{"formula": "UNCl", "sg": "P4/nmm", "case": "La substituting for U, 1 in 8", "xc": "MVS", "net spin magnetization integrated over the cell [Bohr magnetons]": 13, "largest atomic spin magnetic moment [Bohr magnetons]": 1.997}
{"formula": "zircon (ZrSiO4)", "case": "Sb at the Zr position (Sb_Zr), 1-in-8 replacement", "xc": "rVV10+U", "net spin magnetization integrated over the cell [Bohr magnetons]": 0.999, "largest atomic spin magnetic moment [Bohr magnetons]": 0.315}
{"formula": "Sr3GeN3", "sg": "R-3", "case": "P at the Ge position (P_Ge), 1-in-6 replacement", "xc": "GGA-PBEsol", "remark": "doubtful: the cell isn't fully relaxed", "net spin magnetization integrated over the cell [Bohr magnetons]": 0.000, "largest atomic spin magnetic moment [Bohr magnetons]": 0.000}
{"formula": "ordered Mg0.5Zn1.5SiO4", "sg": "Imm2", "case": "neutral missing Zn atom (v_Zn) (4-fold site), simulation box of 28 atoms", "xc": "r2SCAN meta-GGA", "net spin magnetization integrated over the cell [Bohr magnetons]": 2, "largest atomic spin magnetic moment [Bohr magnetons]": 0.332}